First-principles data

RuAl12 (Im-3) was studied in r2SCAN meta-GGA, where its plasma frequency equals 5.27 eV, its rms Fermi velocity equals 8.29 ×10⁵ m/s and its resistivity times mean free path equals 16.2 ×10⁻¹⁶ Ω m².
Sr$_3$Ir$_2$O$_7$ (P2/c, #13) was studied in r2SCAN meta-GGA, where its electron mass (along c) equals 2.7 m_e, its electron mass (along b) equals 5.8 m_e and its electron mass (normal to the bc plane) equals 45 m_e.
YTiP$_2$ (R$\bar{3}$m, #166) was studied in r2SCAN meta-GGA, where its states at the Fermi level per eV per atom of its element (Y 4d) equals 0.29, its states at the Fermi level per eV per atom of its element (Ti 3d) equals 1.32 and its states at the Fermi level per eV per atom of its element (P 3p) equals 0.12.
Within r2SCAN+rVV10, Th(110) [Fm$\bar{3}$m] with a FeCo(110) [Pm$\bar{3}$m] overlayer is found to have a work of separation of 2.93 J/m², a shortest distance across of 2.40 Å and a contact potential of 1.77 eV.
P on Al's site in InAl3P4 (P-43m) was studied in HSE06 hybrid DFT, where its emission width at 300 K (hole capture at charge +1) equals 0.33 eV.
Within PBEsol+D3(BJ), LiSnAs (P6$_3$mc, #186) is found to have a density of states within about 0.2 eV of the Fermi level of 0.252 states/eV per atom.
Within TM, Ti2CrPt9 (P4/mmm) is found to have a density of states within about 0.4 eV of the Fermi level of 0.676 states/eV per atom, a spin polarisation near the Fermi level of 40.53 % and a largest spin moment on one atom of 3.130 μB.
KNa$_2$NiO$_2$ (P2$_1$/c, #14) was studied in r2SCAN meta-GGA, where its energy above hull equals 21 meV/atom, its cohesive energy equals 3.44 eV/atom and its density equals 2.96 g/cm³.
Within DFT (PBEsol), ordered In$_{0.6}$Al$_{0.4}$As$_{0.8}$Sb$_{0.2}$ (R3m, #160) (on the lattice of Ga3Al2As4Sb) is found to have a density of states within about 0.2 eV of the Fermi level of 0.068 states/eV per atom.
Within r2SCAN meta-GGA, ScAgZnSn (Pmmm) is found to have a bulk modulus of 83 GPa.
Sc4GeS3 (Cmmm) (spin-orbit: if heavy) was studied in isotropic Eliashberg theory in r2SCAN, where its superconducting temperature by isotropic Eliashberg theory in r2SCAN, with any correction for spin-orbit coupling equals 0.1 K.
BaPdCu (P$\bar{6}$m2, #187) was studied in r2SCAN meta-GGA, where its volume equals 25.1 Å³/atom.
Within r2SCAN+rVV10, RuTe$_2$(100) [Pa$\bar{3}$] with an Au(100) [Fm$\bar{3}$m] overlayer is found to have a shortest distance across of 2.65 Å and an interface dipole of 0.582 eV.
Co$_2$VSe$_4$ (Cm, #8) was studied in r2SCAN meta-GGA, where its volume equals 17.2 Å³/atom.
Ba2OSe (Pmn21) was studied in r2SCAN+rVV10, where its hole mass (along a) equals 0.39 m_e, its hole mass (along b) equals 2.8 m_e and its hole mass (along c) equals 8.3 m_e.
BaBi$_2$HfO$_6$ (R3, #146) was studied in r2SCAN meta-GGA, where its mean electron mass equals 0.89 m_e.
IrCuGa$_3$ (C2/m, #12) was studied in r2SCAN meta-GGA, where its volume equals 15.4 Å³/atom.
ordered Zn$_2$PtIn$_{0.5}$Al$_{0.5}$ (P$\bar{6}$m2, #187) was studied in HSE06 hybrid DFT, where its calculated band gap equals 0.00 eV.
Within r2SCAN meta-GGA, Ce3YN4 (Cmmm) is found to have an electrons per atom (filled shells, Ce 5d) of 1.6, a band centre from the Fermi level (filled shells, Ce 5d) of -2.91 eV, an electrons per atom (filled shells, Ce 4f) of 1.0, a band centre from the Fermi level (filled shells, Ce 4f) of -1.01 eV, an electrons per atom (filled shells, Y 4d) of 1.4 and a band centre from the Fermi level (filled shells, Y 4d) of -2.77 eV.
LaAu2GaAl (I-4m2) was studied in r2SCAN meta-GGA, where its states at the Fermi level per eV per atom of its element (La 5d) equals 0.77, its states at the Fermi level per eV per atom of its element (La 4f) equals 0.095, its states at the Fermi level per eV per atom of its element (Au 5d) equals 0.095, its states at the Fermi level per eV per atom of its element (Ga 4s) equals 0.033, its states at the Fermi level per eV per atom of its element (Ga 4p) equals 0.42 and its states at the Fermi level per eV per atom of its element (Al 3p) equals 0.39.
CsInSb$_3$As (P1, #1) (temperature: 600, bands: hse06, carriers: electrons, doping: 19) was studied in AMSET without the carriers' screening of phonons (r2SCAN's bands fitted to HSE06's, with spin-orbit coupling), where its share of polar phonons in the pure crystal's scattering of electrons at 600 K equals 86 %, its rate at which polar phonons scatter electrons in the pure crystal at 600 K equals 94.6 per ps and its Seebeck coefficient with 10¹⁹ electrons per cm³ at 600 K by AMSET equals -463 μV/K.
Within r2SCAN+SOC, holes in PdSnS$_3$ (C2/m, #12) (remark: The undoped crystal's own electrons and holes change the coefficient by 10 μV/K or more up to 10¹⁸ per cm³ at 900 K, and the second set's often at heavier doping and lower temperature too. Those values hang on the gap, and on giving electrons and holes the same relaxation time. r2SCAN usually makes a gap too narrow. HSE06 gives these bands a gap of 1.97 eV) is found to have a highest power factor over relaxation time (300 K) of 4.7 ×10¹⁰ W/(m K² s), a highest power factor over relaxation time (600 K) of 11 ×10¹⁰ W/(m K² s) and a highest power factor over relaxation time (900 K) of 18 ×10¹⁰ W/(m K² s).
zinc-blende GaN (F-43m) was studied in r2SCAN with the gap of HSE06, with independent particles, where its film's extinction coefficient k at 532 nm equals 0.00 and its film's refractive index n at 532 nm equals 2.34.
FrKBr2 (R-3m) was studied in DFT (PBEsol), where its hole mass (harmonic mean over directions) equals 1.243 m_e, its shear modulus (Hill average) equals 6.37 GPa, its Young's modulus (Hill average) equals 16.49 GPa, its elastic constant C11 equals 20.49 GPa and its elastic constant C12 equals 7.53 GPa.